First-principles data

Within r2SCAN meta-GGA, Pu₂ON [R-3m, no. 166] is found to have a total spin moment of 0.00 μB/formula unit.

triiron silicide (Fe₃Si) [Pm-3m, no. 221] was studied in DFT (PBE), where its total spin moment equals 6.22 μB/formula unit.